Compound & Space group & Theory & Formation enthalpy [eV/atom] & experimental value \\
\hline
Ba$_{4}$Pd$_{3}$Ag & Pmm2 & r2SCAN meta-GGA & -0.50 & - \\
FrGdCdSe3 & Cmcm & r2SCAN+rVV10 & -1.57 & - \\
Cs4Cu2PBi & Amm2 & HSE06 hybrid DFT & -0.33 & - \\
Ac4Ni5Hf4Sn3Sb2F10 & P3m1 & HSE06 hybrid DFT & -2.48 & - \\
Ba$_{2}$Hf$_{2}$Ge$_{3}$O$_{12}$ & P2$_{1}$ & r2SCAN meta-GGA & -2.80 & - \\
Ba$_{2}$Pb$_{3}$O$_{8}$ & C2/m & r2SCAN meta-GGA & -1.69 & - \\
Tb$_{2}$Ru$_{3}$Ge$_{5}$ & Ibam & r2SCAN meta-GGA & -0.69 & - \\
Ta2TiO6 & Cm & r2SCAN meta-GGA & -3.07 & - \\
NaBaBS$_{3}$ & C2/m & r2SCAN meta-GGA & -1.48 & - \\
BeNH & P4/nmm & r2SCAN+rVV10 & -0.91 & - \\
Nb$_{3}$Mo$_{3}$PbGe & R3 & vdW-DF3-opt1 & -0.04 & - \\
Rb2B2Se7 & C2/c & r2SCAN+rVV10 & -0.62 & - \\
TiCr$_{2}$In & I4/mmm & r2SCAN meta-GGA & -0.12 & - \\
Hf$_{2}$Al & P$\bar{6}$2m & DFT (PBEsol) & -0.20 & - \\
MgInPuCl$_{6}$ & P$\bar{3}$1c & r2SCAN+rVV10 & -2.02 & - \\
W$_{2}$MnFe$_{5}$B$_{2}$ & P4/mbm & r2SCAN meta-GGA & -0.04 & - \\
CuAs$_{2}$Se & P3m1 & DFT-LDA & -0.03 & - \\
LaAg$_{6}$Sn$_{6}$ & Immm & r2SCAN meta-GGA & -0.11 & - \\
HfVB$_{4}$ & P6/mmm & r2SCAN meta-GGA & -0.88 & - \\
Sc$_{2}$Hf$_{2}$N$_{3}$ & C2/m & r2SCAN meta-GGA & -1.79 & - \\
cuprous telluride & P$\bar{3}$m1 & HSE06 hybrid DFT & -0.18 & Cu2Te (phase not stated): formation enthalpy -41.8 kJ/mol (298.15 K) \\
CsRb$_{2}$NpCl$_{6}$ & P2$_{1}$/c & r2SCAN+U & -2.33 & - \\
magnesium cyanamide & R$\bar{3}$m & r2SCAN meta-GGA & -0.76 & formation enthalpy -61 kcal/mol, or -0.661 eV/atom (298 K) \\
ordered Sr$_{0.5}$Ca$_{0.5}$GeTe$_{0.5}$S$_{1.5}$ & Pm & rev-vdW-DF2 & -1.15 & - \\